At the DFT (r2SCAN) level, YPd$_{2}$Zn$_{5}$ (Immm, orthorhombic) shows an interband imaginary permittivity ε″ at 0.5 eV of 100, an interband imaginary permittivity ε″ at 0.75 eV of 78, an interband imaginary permittivity ε″ at 1 eV of 48, an interband imaginary permittivity ε″ at 1.25 eV of 34, an interband imaginary permittivity ε″ at 1.5 eV of 26 and an interband imaginary permittivity ε″ at 2 eV of 9.9. According to DFT (r2SCAN), Sc8C3S4F (R-3m) has an interband imaginary permittivity ε″ at 3 eV of 5.8 and an interband imaginary permittivity ε″ at 5 eV of 7.2. At the DFT (r2SCAN) level, Sr$_{5}$Cu$_{2}$In (I4/mcm, tetragonal) shows an interband imaginary permittivity ε″ at 3 eV of 3.6 and an interband imaginary permittivity ε″ at 5 eV of 2.7. At the DFT (r2SCAN) level, Hf2MoPd (P4/mmm) shows an interband imaginary permittivity ε″ at 0.5 eV of 58, an interband imaginary permittivity ε″ at 0.75 eV of 48, an interband imaginary permittivity ε″ at 1 eV of 37, an interband imaginary permittivity ε″ at 1.25 eV of 28, an interband imaginary permittivity ε″ at 1.5 eV of 22 and an interband imaginary permittivity ε″ at 2 eV of 22. According to DFT (r2SCAN), LiCrAsO (Pmma) has an interband imaginary permittivity ε″ at 3 eV of 9.1 and an interband imaginary permittivity ε″ at 5 eV of 7.2. At the DFT (r2SCAN) level, Mg$_{2}$Pd$_{2}$In (Fdd2, orthorhombic) shows an interband imaginary permittivity ε″ at 3 eV of 7.8 and an interband imaginary permittivity ε″ at 5 eV of 5.0. At the DFT (r2SCAN) level, ZrRh$_{2}$Al$_{5}$ (I4/mmm, tetragonal) shows an interband imaginary permittivity ε″ at 0.5 eV of 26, an interband imaginary permittivity ε″ at 0.75 eV of 17, an interband imaginary permittivity ε″ at 1 eV of 22, an interband imaginary permittivity ε″ at 1.25 eV of 30, an interband imaginary permittivity ε″ at 1.5 eV of 24 and an interband imaginary permittivity ε″ at 2 eV of 21. According to DFT (r2SCAN), CaCu$_{2}$Sn$_{2}$ (C2/m, monoclinic) has an interband imaginary permittivity ε″ at 3 eV of 18 and an interband imaginary permittivity ε″ at 5 eV of 6.5. At the r2SCAN+rVV10 level, In$_{2}$SnBi (Pmmn, orthorhombic) shows an interband imaginary permittivity ε″ at 3 eV of 8.3 and an interband imaginary permittivity ε″ at 5 eV of 3.2. According to DFT (r2SCAN), Co$_{2}$IrSi (F$\bar{4}$3m, cubic) has an interband imaginary permittivity ε″ at 0.5 eV of 22, an interband imaginary permittivity ε″ at 0.75 eV of 13, an interband imaginary permittivity ε″ at 1 eV of 9.9, an interband imaginary permittivity ε″ at 1.25 eV of 14, an interband imaginary permittivity ε″ at 1.5 eV of 12 and an interband imaginary permittivity ε″ at 2 eV of 17. At the DFT (r2SCAN) level, Ca$_{2}$Ni$_{3}$AuGe$_{4}$ (P$\bar{4}$m2, tetragonal) shows an interband imaginary permittivity ε″ at 3 eV of 7.1 and an interband imaginary permittivity ε″ at 5 eV of 7.5. According to DFT (r2SCAN), Sc$_{2}$Pt$_{4}$GaSn (Amm2, orthorhombic) has an interband imaginary permittivity ε″ at 0.5 eV of 31, an interband imaginary permittivity ε″ at 0.75 eV of 23, an interband imaginary permittivity ε″ at 1 eV of 27, an interband imaginary permittivity ε″ at 1.25 eV of 28, an interband imaginary permittivity ε″ at 1.5 eV of 26 and an interband imaginary permittivity ε″ at 2 eV of 20.